Simulation summary

orthorhombic Ba₂YInTe₅ (Cmc2₁, No. 36) | r²SCAN | index of refraction for a-polarized light 2.820 | index of refraction for b-polarized light 2.653 | refractive index for light polarized along the c axis 2.773
rhombohedral AgSiP (R3m, No. 160) | r²SCAN | ordinary refractive index 3.485 | refractive index for light polarized along the c axis 3.345
AgAlGeO4 (I-4) | r²SCAN | ordinary refractive index 1.745 | refractive index for light polarized along the c axis 1.744
orthorhombic Sr₅(BO₃)₃Br (C222₁, No. 20) | r²SCAN | index of refraction for a-polarized light 1.743 | index of refraction for b-polarized light 1.726 | refractive index for light polarized along the c axis 1.729
orthorhombic MgCd₂Se₃ (Imm2, No. 44) | r²SCAN | index of refraction for a-polarized light 2.361 | index of refraction for b-polarized light 2.350 | refractive index for light polarized along the c axis 2.347
chalcopyrite ZnGeN₂ | r²SCAN | ordinary refractive index 2.367 | refractive index for light polarized along the c axis 2.378 [experiment: ZnGeN2 (Pna21): refractive index 2.34 (film, at 632.8 nm, in the basal plane, TM guided mode, assumed to be n_y), refractive index 2.46 (film, at 632.8 nm, along c, ellipsometry)]
BaBi2F12 (P1) | r²SCAN and r²SCAN+rVV10 | refractive index for light polarized at θ = 80° from z and φ = −175° from x 1.541 | refractive index for light polarized at θ = 85° from z and φ = 94° from x 1.559 | refractive index for light polarized at θ = 11° from z and φ = −25° from x 1.569
orthorhombic Ba₃SnO₄ (Pmn2₁, No. 31) | r²SCAN | index of refraction for a-polarized light 2.228 | index of refraction for b-polarized light 2.093 | refractive index for light polarized along the c axis 2.092